DFT results

monoclinic CsI₂ in No. 12 by r²SCAN → volume of the unit cell (Z = 4) 669.1 Å³
cubic Cu₃CdTi₄O₁₂ in No. 204 by B3LYP → unit cell volume 411.2 Å³, number of atoms in the cell 40
monoclinic silver metaniobate in No. 15 by PET-OMAD-S (machine-learned potential) → unit cell volume (Z = 8) 629.9 Å³
tetragonal CaLaY₂Co in No. 123 by r²SCAN → volume of the conventional unit cell 159.3 Å³, number of atoms in the cell 5
hexagonal Hf₂ZrNbN₄ in No. 187 by r2SCAN+D3(BJ)-ATM+SOC → cell volume (8 atoms) 91.12 Å³
tetragonal TaW₂Mo₄ in No. 107 by r²SCAN → unit cell volume 224.1 Å³, number of atoms in the cell 14
monoclinic Zr₂Ta₂NbFe in No. 12 by BEEF-vdW → volume of the conventional unit cell (12 atoms) 225.8 Å³, volume per atom 18.82 Å³
monoclinic ordered Ga₀.₂₅Al₀.₇₅P₀.₂₅Sb₀.₅As₀.₂₅ in No. 6 by PET-OMat-S (machine-learned potential) → unit cell volume (8 atoms) 207.2 Å³
hexagonal yttrium trichloride in No. 176 by GGA-PBE → cell volume 249.5 Å³, number of atoms in the cell 8
rhombohedral Mg₁₆ZrAl₁₂ in No. 160 by r²SCAN → unit cell volume (hexagonal axes) 1698 Å³, number of atoms in the cell 87, volume per atom 19.52 Å³
monoclinic PbGeSiO₆ in No. 3 by r²SCAN → volume of the unit cell 157.9 Å³, number of atoms in the cell 9
AuAgCu2In in R3m by r²SCAN → unit cell volume (hexagonal axes) 247.2 Å³, number of atoms in the cell 15
orthorhombic tantalum disilicide in No. 63 by HSE12s+SOC → unit cell volume (Z = 4) 177.7 Å³, volume per atom 14.80 Å³
cubic RbNa₂Bi in No. 225 by HSE06 → conventional cell volume (16 atoms) 517.9 Å³, volume per atom 32.37 Å³
HfSe2 in Fm-3m by PET-OMat-S (machine-learned potential) → cell volume V (12 atoms) 282.6 Å³, volume per atom 23.55 Å³
Ti2VB2 in P4/mbm by HSE06 → volume of the unit cell 109.4 Å³, number of atoms in the cell 10
tetragonal LuInP₂O₈ in No. 119 by PET-OMAD-S (machine-learned potential) → unit cell volume 272.1 Å³, number of formula units Z 2, volume per atom 11.34 Å³
tetragonal Au₄Cd₂Sn₃BiSb₂ in No. 121 by GGA-PBEsol → volume of the unit cell 589.9 Å³, number of atoms in the cell 24
orthorhombic Ba₂SnTiO₆ in No. 38 by PBE+U → unit-cell volume (20 atoms) 282.1 Å³
orthorhombic InGaNSb in No. 47 by GGA-PBEsol → cell volume V 74.39 Å³, number of formula units Z 1, volume per atom 18.60 Å³
monoclinic Hf₄TiVN₄ in No. 8 by BEEF-vdW → cell volume 258.0 Å³, number of atoms in the cell 20
triclinic CdGaF₅·7H₂O in No. 2 by r2SCAN+rVV10 → unit cell volume 491.7 Å³, number of atoms in the cell 56
tetragonal BaNiRuGe₂ in No. 119 by r2SCAN+rVV10 → unit-cell volume (10 atoms) 204.4 Å³
rhombohedral CaLa₂ZrO₆ in No. 148 by vdW-DF-cx → volume of the unit cell (hexagonal axes, Z = 3) 440.0 Å³
Ni2VP2O9 in I4cm by PBE+U → unit cell volume 724.1 Å³, number of formula units Z 4
CaLaCo4Ge4 in P4/mmm by GGA-PBEsol → unit-cell volume (10 atoms) 161.0 Å³
cubic Ba₃Bi₄O₁₂ in No. 229 by r²SCAN → volume of the unit cell 628.1 Å³, number of atoms in the cell 38
triclinic Au₂WSiTe₅ in No. 2 by r2SCAN+rVV10 → unit cell volume 1016 Å³, number of formula units Z 4, volume per atom 28.22 Å³
α-rhombohedral elemental boron by MACE-MPA-0 (machine-learned potential) → cell volume (hexagonal axes, 36 atoms) 258.2 Å³
RuIr in R-3m by r²SCAN → unit cell volume (hexagonal axes, 6 atoms) 83.57 Å³, volume per atom 13.93 Å³
hexagonal niobium(IV) telluride in No. 186 by r2SCAN+D4 → cell volume 336.1 Å³, number of formula units Z 4
triclinic Eu₂As₂O₇ in No. 1 by r²SCAN → unit-cell volume 309.1 Å³, number of formula units Z 2